{"compound": "AgFSrTe", "space_group": "P4/nmm", "method": "PET-MAD-S 1.6 (machine-learned potential)", "unit cell volume (8 atoms) [Å³]": 182.6, "volume per atom [Å³]": 22.82}